HSE gives Li6AsBi (P-6m2, no. 187) a mean electron effective mass of 0.28 m_e. r²SCAN gives Li2ErYSe4 (P2/m, no. 10) a mean electron effective mass of 0.48 m_e. r²SCAN gives Na3Sn2ClF6 (R-3c) a mean electron effective mass of 0.68 m_e. r²SCAN predicts that Tb-AV-22 (K3TbSi3O8(OH)2) has a mean electron effective mass of 0.49 m_e.